Simulation summary

Crystal & Space group & System & Theory & Remark & Magnetic moment [μB per atom] \\
\hline
copper palladium bromide (CuPdBr$_6$) & C2/m & - & r²SCAN+rVV10 & - & 0.0 \\
aluminum vanadium oxide (AlV$_3$O$_6$) & C2 & - & r²SCAN+U & - & 0.2 \\
MnHfO3 & R-3 & - & PBEsol & - & 0.0 \\
barium platinum silicide (Ba$_4$Pt$_2$Si) & I-42d & - & r²SCAN+rVV10 & - & 0.0 \\
ilmenite (FeTiO$_3$) & - & - & PBE+U & in its own antiferromagnetic order & 0.0 \\
Ta-Os-Al compound TaOs$_4$Al$_3$ & P4/mmm & - & r²SCAN & - & 0.0 \\
Ag4CdAl3 & P3m1 & - & r²SCAN & - & 0.0 \\
Ba$_2$PuPoO$_6$ & P-1 & - & r²SCAN+U & - & 0.4 \\
YW4B & Pmmn & - & r²SCAN & the magnetic order is undecided & 0.0 \\
rubidium zinc chromium sulfide (Rb$_2$ZnCrS$_4$) & Fddd & - & r²SCAN+rVV10 & - & 0.0 \\
iron cobalt gold nitride (Fe$_2$CoAuN) & P4/mmm & - & r²SCAN & - & 1.4 \\
Tl2YUSe4 & P2/m & - & r²SCAN+rVV10 & - & 0.0 \\
In$_2$SiO$_5$ & Pbcm & - & r²SCAN & - & 0.0 \\
Ni2AuIn & I-4m2 & (100) surface, 3.8 Å film & LDA & - & 0.2 \\
barium bismuth iron sulfide (Ba$_2$BiFeS$_5$) & Pnma & - & LAK & in its own antiferromagnetic order & 0.0 \\
AuBe5-type ZrNi$_5$ & F-43m & - & optB88-vdW & - & 0.0 \\
KAmPo$_2$ & R-3m & - & r²SCAN+rVV10 & - & 0.0 \\
Hf-Nb-Mn compound Hf$_6$Nb$_2$Mn$_{11}$ & P-6m2 & - & PBEsol & the magnetic order is undecided & 0.2 \\
platinum gold molybdenum oxide (PtAu$_2$MoO$_6$) & C2 & - & r²SCAN & - & 0.0 \\
bismuth rhodium oxide (Bi$_3$RhO$_7$) & C222$_1$ & - & r²SCAN & - & 0.0 \\
Co4N & Pm-3m & -2% uniaxial strain along [111] & r²SCAN+SOC & - & 1.3 \\
Ta2FeCoPd4 & Cmmm & - & HSE06 & - & 0.6 \\
magnesium copper silver antimonide (Mg$_2$CuAgSb$_2$) & I-4c2 & - & r²SCAN+rVV10 & - & 0.0 \\
rubidium oxide (Rb$_4$O) & Pbam & - & optB86b-vdW & - & 0.0 \\
Rh-Co compound Rh$_4$Co$_5$ & I4/mmm & - & r²SCAN & - & 1.5 \\
lithium tantalum nitride (LiTa$_2$N$_3$) & P3$_1$12 & - & PBEsol & - & 0.0 \\
neptunium chromium silicide (NpCr$_2$Si$_2$) & I4/mmm & - & r²SCAN & - & 0.7 \\
CaPbMnCl6 & P-31c & - & r²SCAN+U+rVV10 & - & 0.0 \\
molysite (FeCl$_3$) & - & - & r²SCAN+U+rVV10 & - & 0.0 \\
La2Ni3IrSn4 & P4mm & - & r²SCAN & - & 0.0 \\
indium manganese vanadium fluoride (InMnVF$_6$) & P312 & - & HSE06 & - & 0.8 \\
orthorhombic AgInS$_2$ & - & - & r²SCAN+rVV10 & - & 0.0 \\